DFT results

* B4 zinc(II) oxide: rSCAN volume of the unit cell (Z = 2) 47.39 Å³
* monoclinic CuSi2O5 in P21/c: r²SCAN+U+rVV10 unit-cell volume (32 atoms) 383.0 Å³, volume per atom 11.97 Å³
* orthorhombic Mn4FeNi3Ge4 in Imm2: DFT-r2SCAN (remark: doubtful) unit cell volume (Z = 2) 314.0 Å³
* ZrO2 in P42/nmc: DFT-HSE06 cell volume 66.96 Å³, number of atoms in the cell 6
* tetragonal TaFe2Rh in P4/nmm: DFT-r2SCAN cell volume V (Z = 2) 110.2 Å³
* fcc nickel: rSCAN conventional cell volume (4 atoms) 42.05 Å³
* B2 ScIr in Pm-3m: PET-OMAD-S (machine-learned potential) volume of the unit cell (Z = 1) 32.41 Å³, volume per atom 16.21 Å³
* cubic TiReFe4 in F-43m: DFT-PBEsol unit-cell volume (Z = 4) 280.3 Å³, volume per atom 11.68 Å³
* trigonal stannic oxide in P3221: LDA+U volume of the unit cell (9 atoms) 129.6 Å³
* trigonal Zr4In2BC in P-3m1: DFT-r2SCAN cell volume V 152.7 Å³, number of formula units Z 1
* Ge2Sb2Te3 in R-3m: r²SCAN+rVV10 unit-cell volume (hexagonal axes, 21 atoms) 594.5 Å³
* triclinic Ca2TaTe4 in P1: DFT-r2SCAN unit-cell volume (Z = 11) 2415 Å³